First-principles data

compound; space group; theory; result
BaO6SrZr2; No. 65; PBE; "volume of the unit cell 295.9 Å³; number of formula units Z 2"
S2Sn; No. 12; rev-vdW-DF2; volume of the unit cell (18 atoms) 414.6 Å³
BaCu9Ge4; No. 140; r²SCAN; "volume of the unit cell (Z = 4) 821.5 Å³; volume per atom 14.67 Å³"
As2O6Pb; No. 162; r²SCAN; "volume of the unit cell 114.5 Å³; number of formula units Z 1"